Simulation summary

| Compound | Symmetry | Functional | Result |
|---|---|---|---|
| Zr4CN3 | P4/mmm | PBEsol | unit cell volume (Z = 1) 96.26 Å³; volume per atom 12.03 Å³ |
| ordered Ga0.25In0.75N | P-43m, #215 | PBE | unit cell volume 121.8 Å³; number of atoms in the cell 8; volume per atom 15.22 Å³ |
| rutile TiO2 | P42/mnm, #136 | PBEsol | volume of the unit cell 61.82 Å³; number of atoms in the cell 6; volume per atom 10.30 Å³ |
| BaBPO5 | P3221, #154 | MACE-MPA-0 (machine-learned potential) | cell volume 320.6 Å³; number of atoms in the cell 24 |
| LuScS2BrCl | Pmm2, #25 | vdW-DF | cell volume V (6 atoms) 160.8 Å³ |
| ThScTl5In | Immm | r²SCAN+rVV10 | unit-cell volume 412.6 Å³; number of formula units Z 2 |
| α-V2O5 | - | r²SCAN | cell volume V 175.8 Å³; number of atoms in the cell 14 |
| CuGaOSe | P3m1, #156 | MACE-MPA-0 (machine-learned potential) | cell volume 68.38 Å³; number of formula units Z 1 |
| Li2MgFeO4 | C2221 | r²SCAN+U | conventional cell volume (Z = 4) 278.7 Å³; volume per atom 8.710 Å³ |
| (ClF2)(BF4) | Amm2 | r²SCAN+rVV10 | unit cell volume 213.4 Å³; number of atoms in the cell 16 |
| Zr3TiS8 | R-3m, #166 | PBEsol | conventional cell volume (hexagonal axes) 781.3 Å³; number of formula units Z 3 |
| Ca4PtAu | C2/c | r²SCAN | cell volume 696.5 Å³; number of atoms in the cell 24 |